Simulation summary

Ti3TaO8 (titanium tantalum oxide) in P1, triclinic was studied in r2SCAN+U, where its magnetic moment equals 0.00 μB/atom.